Calculated properties

GaTi4SbO12 (Fdd2) was studied in r2SCANh, where its unit-cell volume (144 atoms) equals 1505 Å³.